La2PdCu3Zn4 in P-4m2 by DFT-r2SCAN -> hull distance 67 meV per atom, E_coh per atom 3.29 eV per atom, DOS at EF 0.63 per eV per atom, band value of the electronic specific heat coefficient 14.9 mJ/(mol K²), calculated density 7.53 g cm⁻³
Pd5ZnS in P4/mmm by DFT-r2SCAN -> hull distance 5 meV per atom, E_coh per atom 3.92 eV per atom, DOS at EF 0.31 per eV per atom, band value of the electronic specific heat coefficient 5.04 mJ/(mol K²), calculated density 10.02 g cm⁻³